We ran PBEsol on Mg4SnSiO8 (space group F-43m) and found that its Poisson's ratio (Hill average) is 0.283, its longitudinal speed of sound in a polycrystal is 7.908 km/s, its transverse speed of sound in a polycrystal is 4.353 km/s and its elastic Debye temperature is 661.1 K. When holes in the valence band of ordered Cd0.8Zn0.2Te (space group R3m, no. 160) is calculated with r2SCAN+SOC (remark: The undoped crystal's own electrons and holes change the coefficient by 10 μV/K or more up to 10¹⁸ per cm³ at 900 K, and the second set's often at heavier doping and lower temperature too. Those values hang on the gap, and on giving electrons and holes the same relaxation time. r2SCAN usually makes a gap too narrow. HSE06 gives these bands a gap of 1.28 eV), the Seebeck coefficient at 900 K (doping 1e+18 per cm³) is 589 μV/K, the Seebeck coefficient at 900 K (doping 1e+19 per cm³) is 413 μV/K, the Seebeck coefficient at 900 K (doping 1e+20 per cm³) is 228 μV/K and the Seebeck coefficient at 900 K (doping 1e+21 per cm³) is 88 μV/K. We ran r2SCAN on a random alloy of V0.233Nb0.767B (space group Cmcm) and found that its mixing energy is 44.2 meV/atom, its interaction parameter is 0.494 eV per shared site, its density is 7.15 g/cm³ and its volume above Vegard's law is 0.9 %. We ran SCAN+rVV10 on WNbSeTe3 (space group P3m1, no. 156) and found that its volume is 24.7 Å³ per atom. We ran r2SCAN+SOC on CsLuW2O8 (space group P2/c, no. 13) and found that its valence spin splitting is 0.00 meV, its valence spin splitting coefficient α is 0.00 eV Å, its conduction spin splitting is 0.00 meV and its conduction spin splitting coefficient α is 0.00 eV Å. We ran r2SCAN on LiGe2N3 (space group Cmc21) and found that its elastic constant (C44) is 102 GPa, its elastic constant (C55) is 80.4 GPa and its elastic constant (C66) is 82.2 GPa. We ran r2SCAN+rVV10 shifted to the HSE06 gap on Ba3In2As4 (space group Pnnm, no. 58) and found that its refractive index at long wavelengths is 3.16, its electronic permittivity is 9.99, its refractive index at 589 nm is 3.56, its birefringence at long wavelengths is 0.218, its birefringence at 589 nm is 0.334 and its onset of direct absorption at 1 per μm is 0.99 eV. When HfTa2Te6 (space group C2/m, no. 12) is calculated with r2SCAN+D4, the magnetic moment is 0.00 μB per atom. When Mg_Bi in Ba2BiNbO6 (space group C2/c, no. 15) (1 in 4) is calculated with r2SCAN+rVV10 (remark: doubtful: it includes the strain energy of another functional's geometry), the substitution energy is -3.04 eV. We ran r2SCAN on TiMnRh6 (space group P4/mmm, no. 123) and found that its log moment slope with log volume is 0.66 and its hydrostatic bulk modulus is 232 GPa. When Sr2AgAu3 (space group Cm, no. 8) is calculated with r2SCAN, the mean interband ε2 from 800 to 2500 nm is 21. We ran r2SCAN on Lu15CuTi16O56 (space group C2/m, no. 12) and found that its density is 7.22 g/cm³, its energy above competing phases is 38 meV/atom and its cohesive energy is 6.93 eV/atom.